First-principles data

| Compound | Space group | Method | Result |
|---|---|---|---|
| rhombohedral Rh4CuAl3 | R-3m | DFT (r2SCAN) | average Bader volume per Rh atom 19.7 Å^3; average Bader volume per Cu atom 10.5 Å^3; average Bader volume per Al atom 5.0 Å^3 |
| hexagonal Mg6PdCd2 | P-62m | DFT (r2SCAN) | average Bader volume per Mg atom 8.1 Å^3; average Bader volume per Pd atom 46.5 Å^3; average Bader volume per Cd atom 43.8 Å^3 |
| monoclinic Tl2PuBr6 | P2_1/c | r2SCAN+U | average Bader volume per Tl atom 32.6 Å^3; average Bader volume per Pu atom 19.1 Å^3; average Bader volume per Br atom 39.8 Å^3 |
| monoclinic La3Pd2Sn4 | C2/m | DFT (r2SCAN) | average Bader volume per La atom 24.3 Å^3; average Bader volume per Pd atom 26.2 Å^3; average Bader volume per Sn atom 30.4 Å^3 |
| orthorhombic RaGa2Se4 | Cccm | r2SCAN+rVV10 | average Bader volume per Ra atom 31.9 Å^3; average Bader volume per Ga atom 14.1 Å^3; average Bader volume per Se atom 36.3 Å^3 |
| orthorhombic Ba3GaAs3 | Cmce | r2SCAN+rVV10 | average Bader volume per Ba atom 29.8 Å^3; average Bader volume per Ga atom 15.6 Å^3; average Bader volume per As atom 40.6 Å^3 |
| monoclinic BaSr2MgCl8 | P2/m | r2SCAN+rVV10 | average Bader volume per Ba atom 27.6 Å^3; average Bader volume per Sr atom 19.1 Å^3; average Bader volume per Mg atom 5.7 Å^3; average Bader volume per Cl atom 35.0 Å^3 |
| Hf2Pd9Sb | P4/mmm | DFT (r2SCAN) | average Bader volume per Hf atom 12.4 Å^3; average Bader volume per Pd atom 16.5 Å^3; average Bader volume per Sb atom 17.9 Å^3 |
| monoclinic Sr2(CN2)Cl2 | C2/m | DFT (r2SCAN) | average Bader volume per Sr atom 18.4 Å^3; average Bader volume per C atom 6.7 Å^3; average Bader volume per N atom 18.7 Å^3; average Bader volume per Cl atom 32.8 Å^3 |
| Pb2VO2(SeO3)2Cl | P21 | DFT (r2SCAN) | average Bader volume per Pb atom 22.4 Å^3; average Bader volume per V atom 6.5 Å^3; average Bader volume per Se atom 14.9 Å^3; average Bader volume per Cl atom 30.0 Å^3; average Bader volume per O atom 13.9 Å^3 |
| Ba8P3NCl4 | R-3m | r2SCAN+rVV10 | average Bader volume per Ba atom 29.3 Å^3; average Bader volume per P atom 41.0 Å^3; average Bader volume per N atom 25.7 Å^3; average Bader volume per Cl atom 36.4 Å^3 |
| monoclinic Ca2Pt2Cu | C2/c | DFT (r2SCAN) | average Bader volume per Ca atom 13.7 Å^3; average Bader volume per Pt atom 27.8 Å^3; average Bader volume per Cu atom 18.7 Å^3 |
| Mn4Se5S | C2/m | DFT (r2SCAN) | average Bader volume per Mn atom 11.0 Å^3; average Bader volume per Se atom 28.7 Å^3; average Bader volume per S atom 22.1 Å^3 |
| orthorhombic ScMg2Ir2 | Cmmm | DFT (r2SCAN) | average Bader volume per Sc atom 9.3 Å^3; average Bader volume per Mg atom 9.4 Å^3; average Bader volume per Ir atom 30.8 Å^3 |
| triclinic C16H16N2O3 | P-1 | r2SCAN+rVV10 | average Bader volume per C atom 9.2 Å^3; average Bader volume per H atom 5.8 Å^3; average Bader volume per O atom 16.1 Å^3; average Bader volume per N atom 12.6 Å^3 |
| rhombohedral Cs2HgSn3Br8 | R3m | r2SCAN+rVV10 | average Bader volume per Cs atom 40.6 Å^3; average Bader volume per Hg atom 47.5 Å^3; average Bader volume per Sn atom 23.7 Å^3; average Bader volume per Br atom 41.9 Å^3 |